Calculated properties

According to r2SCAN+D4, (SeS₇)₂(I₂) in P-1, no. 2 has a cell volume V of 541.4 Å³, a number of formula units Z of 1 and a volume per atom of 30.08 Å³.

At the r2SCAN meta-GGA level, Cd2SnPbSb4 in I-4 shows a cell volume V of 572.9 Å³ and a number of atoms in the cell of 16.

At the DFT (PBEsol) level, YSc₃Zn₄ in P4/mmm, no. 123 shows a cell volume V (8 atoms) of 151.7 Å³ and a volume per atom of 18.96 Å³.

At the CHGNet 0.3.0 (machine-learned potential) level, CuGe₃Te₄ in Cmmm, no. 65 shows a cell volume V of 406.6 Å³, a number of atoms in the cell of 16 and a volume per atom of 25.41 Å³.

According to DFT-LDA, MgTe in Cmc2₁, no. 36 has a cell volume V (8 atoms) of 258.4 Å³.

According to r2SCAN meta-GGA, Ti19Ge2S36 in P-3m1 has a cell volume V of 1122 Å³ and a number of atoms in the cell of 57.

According to vdW-DF2, HfPtTe₄ in P2/m, no. 10 has a cell volume V of 200.3 Å³ and a number of formula units Z of 1.

At the DFT (PBEsol) level, CsSrTlCl₆ in P312, no. 149 shows a cell volume V (9 atoms) of 332.6 Å³.

At the HSE06 hybrid DFT level, MgAg₂SnS₄ in I222, no. 23 shows a cell volume V (Z = 2) of 389.3 Å³.

According to rev-vdW-DF2, Bi₅Zr₅Se₁₆ in Cm, no. 8 has a cell volume V (Z = 2) of 1406 Å³.

At the r2SCAN+D4 level, Nd₃GaC₃ in P6₃/m, no. 176 shows a cell volume V of 266.6 Å³ and a number of formula units Z of 2.

At the r2SCAN meta-GGA level, Ni₃Ga₂Zn in P-3m1, no. 164 shows a cell volume V of 70.83 Å³ and a number of atoms in the cell of 6.